- sodium orthoborate (Na3BO3) (P21/c): r2SCAN elastic shear modulus 27 GPa, Young's modulus E 70 GPa
- Al3HoPb2O8 (Pn-3m): r2SCAN elastic shear modulus 52.7 GPa, Young's modulus E 136 GPa, ν 0.29, calculated density 6.25 g/cm³, bulk modulus of elasticity 110 GPa, Ranganathan–Ostoja-Starzewski anisotropy index 0.61
- Tl2Sn2Si2O7 (P-3m1): r2SCAN elastic shear modulus 24.3 GPa, Young's modulus E 62.8 GPa, ν 0.29, calculated density 6.22 g/cm³, bulk modulus of elasticity 43.4 GPa, Ranganathan–Ostoja-Starzewski anisotropy index 1.9
- In2ZnSe3S (P1): r2SCAN+rVV10 elastic shear modulus 20.3 GPa, Young's modulus E 52.0 GPa, ν 0.28, calculated density 5.14 g/cm³, bulk modulus of elasticity 39.0 GPa, Ranganathan–Ostoja-Starzewski anisotropy index 1.3
- Mn3Na2Cl8 (R-3m): r2SCAN+U elastic shear modulus 10.7 GPa, Young's modulus E 28.3 GPa, ν 0.32, calculated density 2.61 g/cm³, bulk modulus of elasticity 26.9 GPa, Ranganathan–Ostoja-Starzewski anisotropy index 1.3
- W2Co3Pt4 (C2/m): r2SCAN elastic shear modulus 118 GPa, Young's modulus E 308 GPa, ν 0.31, calculated density 17.6 g/cm³, bulk modulus of elasticity 264 GPa, Ranganathan–Ostoja-Starzewski anisotropy index 0.76
- AgSr2N (Cmcm): r2SCAN elastic shear modulus 24.4 GPa, Young's modulus E 61.8 GPa, ν 0.26, calculated density 5.10 g/cm³, bulk modulus of elasticity 43.5 GPa, Ranganathan–Ostoja-Starzewski anisotropy index 0.09
- MnTiP (Pnma): r2SCAN elastic shear modulus 123 GPa, Young's modulus E 295 GPa, ν 0.20, calculated density 5.73 g/cm³, bulk modulus of elasticity 165 GPa, Ranganathan–Ostoja-Starzewski anisotropy index 0.23